Simulation summary

- hexagonal Sc3Ni2Ga3 intermetallic (space group P-62m, hexagonal): r2SCAN Sc 3d electron count per atom (filled states) 1.9, scandium 3d band centre (filled states only, Fermi level at zero) -2.06 eV, Ni 3d electron count per atom (filled states) 8.9, nickel 3d band centre (filled states only, Fermi level at zero) -2.12 eV, Ga 4s electron count per atom (filled states) 1.2, gallium 4s band centre (filled states only, Fermi level at zero) -6.52 eV
- monoclinic manganese phosphide (Mn2P3) (space group C2/m, monoclinic): r2SCAN Mn 3d electron count per atom (filled states) 5.9, manganese 3d band centre (filled states only, Fermi level at zero) -2.91 eV, P 3p electron count per atom (filled states) 3.6, phosphorus 3p band centre (filled states only, Fermi level at zero) -4.28 eV
- hexagonal hafnium zirconium germanide (HfZrGe) (space group P-62m, hexagonal): r2SCAN Hf 5d electron count per atom (filled states) 3.1, hafnium 5d band centre (filled states only, Fermi level at zero) -1.80 eV, Zr 4d electron count per atom (filled states) 3.1, zirconium 4d band centre (filled states only, Fermi level at zero) -1.48 eV, Ge 4s electron count per atom (filled states) 1.3, germanium 4s band centre (filled states only, Fermi level at zero) -8.96 eV
- tetragonal Pt2AuGa intermetallic (space group P4/mmm, tetragonal): r2SCAN Pt 5d electron count per atom (filled states) 9.1, platinum 5d band centre (filled states only, Fermi level at zero) -3.46 eV, Au 5d electron count per atom (filled states) 9.7, gold 5d band centre (filled states only, Fermi level at zero) -4.14 eV, Ga 4s electron count per atom (filled states) 1.0, gallium 4s band centre (filled states only, Fermi level at zero) -8.34 eV
- rhombohedral ScTa2Co9 intermetallic (space group R-3m, rhombohedral): r2SCAN Sc 3d electron count per atom (filled states) 1.9, scandium 3d band centre (filled states only, Fermi level at zero) -2.49 eV, Ta 5d electron count per atom (filled states) 4.2, tantalum 5d band centre (filled states only, Fermi level at zero) -2.58 eV, Co 3d electron count per atom (filled states) 7.8, cobalt 3d band centre (filled states only, Fermi level at zero) -2.84 eV
- orthorhombic YFe6Ga6 intermetallic (space group Immm, orthorhombic): r2SCAN Ga 4p electron count per atom (filled states) 2.3, gallium 4p band centre (filled states only, Fermi level at zero) -3.48 eV
- orthorhombic BaScZn10 intermetallic (space group Pmmm, orthorhombic): r2SCAN Ba 5p electron count per atom (filled states) 6.0, barium 5p band centre (filled states only, Fermi level at zero) -13.51 eV, Sc 3d electron count per atom (filled states) 2.3, scandium 3d band centre (filled states only, Fermi level at zero) -1.59 eV, Zn 3d electron count per atom (filled states) 10, zinc 3d band centre (filled states only, Fermi level at zero) -7.69 eV
- orthorhombic lanthanum tungsten carbide (La2WC3) (space group Cmce, orthorhombic): r2SCAN La 5d electron count per atom (filled states) 1.8, La 4f electron count per atom (filled states) 0.2, DOS-weighted average of E − E_VBM over occupied La 4f states -1.65 eV, W 5d electron count per atom (filled states) 4.6, C 2p electron count per atom (filled states) 3.3, DOS-weighted average of E − E_VBM over occupied C 2p states -2.26 eV
- cubic barium bismuth manganese oxide (Ba2BiMnO6) (space group Fm-3m, cubic): r2SCAN+U Mn 3d electron count per atom (filled states) 4.9, manganese 3d band centre (filled states only, Fermi level at zero) -4.20 eV, O 2p electron count per atom (filled states) 5.1, oxygen 2p band centre (filled states only, Fermi level at zero) -2.89 eV
- tetragonal Mn(VO)2(PO4)2·4H2O (space group I4/m, tetragonal): r2SCAN+U Mn 3d electron count per atom (filled states) 5.1, DOS-weighted average of E − E_VBM over occupied Mn 3d states -2.14 eV, V 3d electron count per atom (filled states) 3.0, DOS-weighted average of E − E_VBM over occupied V 3d states -3.44 eV, H 1s electron count per atom (filled states) 0.4, DOS-weighted average of E − E_VBM over occupied H 1s states -8.06 eV
- Zr2TiFe4As4 (space group Pm): r2SCAN As 4s electron count per atom (filled states) 1.6, arsenic 4s band centre (filled states only, Fermi level at zero) -12.13 eV, As 4p electron count per atom (filled states) 3.9, arsenic 4p band centre (filled states only, Fermi level at zero) -4.25 eV
- tetragonal TbRhIn5 intermetallic (space group P4/mmm, tetragonal): r2SCAN Tb 5d electron count per atom (filled states) 2.5, terbium 5d band centre (filled states only, Fermi level at zero) -2.48 eV, Rh 4d electron count per atom (filled states) 8.5, rhodium 4d band centre (filled states only, Fermi level at zero) -2.58 eV, In 5s electron count per atom (filled states) 1.1, indium 5s band centre (filled states only, Fermi level at zero) -5.96 eV
- orthorhombic Ti2Zn intermetallic (space group Cmcm, orthorhombic): r2SCAN Ti 3d electron count per atom (filled states) 3.1, titanium 3d band centre (filled states only, Fermi level at zero) -1.35 eV, Zn 3d electron count per atom (filled states) 9.9, zinc 3d band centre (filled states only, Fermi level at zero) -7.33 eV
- tetragonal yttrium magnesium indium nitride (Y2MgInN) (space group P4/mmm, tetragonal): r2SCAN N 2p electron count per atom (filled states) 4.4, nitrogen 2p band centre (filled states only, Fermi level at zero) -3.81 eV
- hexagonal scandium chromium aluminum germanide (Sc3CrAl3Ge2) (space group P-62m, hexagonal): r2SCAN Ge 4s electron count per atom (filled states) 1.3, germanium 4s band centre (filled states only, Fermi level at zero) -9.25 eV, Ge 4p electron count per atom (filled states) 3.2, germanium 4p band centre (filled states only, Fermi level at zero) -3.23 eV
- hexagonal CeH2I4Y (space group P-6m2, hexagonal): r2SCAN+rVV10 Ce 5d electron count per atom (filled states) 2.0, Ce 4f electron count per atom (filled states) 1.2, DOS-weighted average of E − E_VBM over occupied Ce 4f states -0.32 eV, Y 4d electron count per atom (filled states) 1.9, H 1s electron count per atom (filled states) 1.2, DOS-weighted average of E − E_VBM over occupied H 1s states -3.61 eV
- triclinic C10H7Br5O (space group P-1, triclinic): r2SCAN+rVV10 Br 4p electron count per atom (filled states) 5.0, DOS-weighted average of E − E_VBM over occupied Br 4p states -2.10 eV
- monoclinic cesium magnesium palladium chloride (CsMgPdCl6) (space group C2, monoclinic): r2SCAN+rVV10 Cs 5p electron count per atom (filled states) 6.0, DOS-weighted average of E − E_VBM over occupied Cs 5p states -7.20 eV, Pd 4d electron count per atom (filled states) 8.4, DOS-weighted average of E − E_VBM over occupied Pd 4d states -3.33 eV, Cl 3p electron count per atom (filled states) 5.5, DOS-weighted average of E − E_VBM over occupied Cl 3p states -2.60 eV
- Mg3Ag (space group P63/mmc): r2SCAN Ag 4d electron count per atom (filled states) 9.9, silver 4d band centre (filled states only, Fermi level at zero) -5.28 eV
- monoclinic Br6Ge2KRb (space group C2/c, monoclinic): r2SCAN+rVV10 Rb 4p electron count per atom (filled states) 6.0, DOS-weighted average of E − E_VBM over occupied Rb 4p states -10.05 eV, K 3p electron count per atom (filled states) 6.0, DOS-weighted average of E − E_VBM over occupied K 3p states -12.79 eV, Ge 4s electron count per atom (filled states) 1.8, DOS-weighted average of E − E_VBM over occupied Ge 4s states -6.01 eV
- rhombohedral yttrium scandium vanadium oxide (Y2ScVO6) (space group R3, rhombohedral): r2SCAN+U O 2p electron count per atom (filled states) 5.0, DOS-weighted average of E − E_VBM over occupied O 2p states -3.77 eV
- monoclinic lithium chromate(V) (Li3CrO4) (space group Pc, monoclinic): r2SCAN+U Cr 3d electron count per atom (filled states) 3.9, DOS-weighted average of E − E_VBM over occupied Cr 3d states -5.00 eV, O 2p electron count per atom (filled states) 5.0, DOS-weighted average of E − E_VBM over occupied O 2p states -3.97 eV
- monoclinic ClCrO8S2 (space group C2/m, monoclinic): r2SCAN+U+rVV10 O 2p electron count per atom (filled states) 4.8, oxygen 2p band centre (filled states only, Fermi level at zero) -3.53 eV
- tetragonal calcium palladium copper arsenide (Ca2PdCu4As3) (space group P-4m2, tetragonal): r2SCAN Pd 4d electron count per atom (filled states) 9.5, palladium 4d band centre (filled states only, Fermi level at zero) -2.84 eV, Cu 3d electron count per atom (filled states) 9.8, copper 3d band centre (filled states only, Fermi level at zero) -3.15 eV, As 4s electron count per atom (filled states) 1.7, arsenic 4s band centre (filled states only, Fermi level at zero) -11.52 eV
- monoclinic C6H8N2S4 (space group P21/c, monoclinic): r2SCAN+rVV10 C 2p electron count per atom (filled states) 2.7, DOS-weighted average of E − E_VBM over occupied C 2p states -5.74 eV, H 1s electron count per atom (filled states) 0.7, DOS-weighted average of E − E_VBM over occupied H 1s states -6.15 eV, N 2p electron count per atom (filled states) 3.4, DOS-weighted average of E − E_VBM over occupied N 2p states -4.21 eV
- KRuIO6 (space group P312): r2SCAN O 2p electron count per atom (filled states) 4.8, DOS-weighted average of E − E_VBM over occupied O 2p states -4.12 eV
- rhombohedral ClK7N12 (space group R-3, rhombohedral): r2SCAN K 3p electron count per atom (filled states) 6.0, potassium 3p band centre (filled states only, Fermi level at zero) -15.64 eV, N 2p electron count per atom (filled states) 3.4, nitrogen 2p band centre (filled states only, Fermi level at zero) -7.41 eV, Cl 3p electron count per atom (filled states) 5.8, chlorine 3p band centre (filled states only, Fermi level at zero) -5.32 eV
- orthorhombic Ba2GeInSe5 (space group Cmc21, orthorhombic): r2SCAN+rVV10 Ba 5p electron count per atom (filled states) 6.0, barium 5p band centre (filled states only, Fermi level at zero) -12.64 eV, In 5s electron count per atom (filled states) 1.0, indium 5s band centre (filled states only, Fermi level at zero) -6.23 eV, In 5p electron count per atom (filled states) 1.6, Ge 4s electron count per atom (filled states) 1.7
- monoclinic Sc8Cu2In intermetallic (space group C2/m, monoclinic): r2SCAN In 5p electron count per atom (filled states) 3.0, indium 5p band centre (filled states only, Fermi level at zero) -1.84 eV
- orthorhombic Mn3Rh3Pt2 intermetallic (space group Cmmm, orthorhombic): r2SCAN Mn 3d electron count per atom (filled states) 5.5, manganese 3d band centre (filled states only, Fermi level at zero) -2.99 eV, Rh 4d electron count per atom (filled states) 8.4, rhodium 4d band centre (filled states only, Fermi level at zero) -2.55 eV, Pt 5d electron count per atom (filled states) 9.0, platinum 5d band centre (filled states only, Fermi level at zero) -3.72 eV
- tetragonal ScMgIrPt intermetallic (space group P4mm, tetragonal): r2SCAN Sc 3d electron count per atom (filled states) 1.9, scandium 3d band centre (filled states only, Fermi level at zero) -2.89 eV, Ir 5d electron count per atom (filled states) 8.3, iridium 5d band centre (filled states only, Fermi level at zero) -2.68 eV, Pt 5d electron count per atom (filled states) 9.2, platinum 5d band centre (filled states only, Fermi level at zero) -3.58 eV
- monoclinic rubidium protactinium uranium telluride (Rb2PaUTe4) (space group P2/m, monoclinic): r2SCAN+rVV10 Rb 4p electron count per atom (filled states) 6.0, rubidium 4p band centre (filled states only, Fermi level at zero) -12.66 eV, Pa 6d electron count per atom (filled states) 2.5, Pa 5f electron count per atom (filled states) 1.9, protactinium 5f band centre (filled states only, Fermi level at zero) -0.77 eV, U 6d electron count per atom (filled states) 2.2